Q: What does r²SCAN give for Ca8AuSn2 (C2/m)?
A: The Ca 3d partial density of states at the Fermi level per eV per Ca atom is 0.35, the Au 5d partial density of states at the Fermi level per eV per Au atom is 0.048, the Sn 5s partial density of states at the Fermi level per eV per Sn atom is 0.007 and the Sn 5p partial density of states at the Fermi level per eV per Sn atom is 0.12.